Simulation summary

r2SCAN run on Ca6Pd2Sn in Immm finished: electron count per formula unit in the interstitial region = 0.85
r2SCAN run on Ca4Ag in I-42d finished: electron count per formula unit in the interstitial region = 0.74
r2SCAN run on Mg14ZrGa in Amm2 finished: electron count per formula unit in the interstitial region = 0.89
r2SCAN+rVV10 run on hexagonal Bi3 Nd5 in P6_3/mcm finished: electron count per formula unit in the interstitial region = 0.02
r2SCAN run on tetragonal Hf8 In1 Pd3 in P4/mmm finished: electron count per formula unit in the interstitial region = 0.53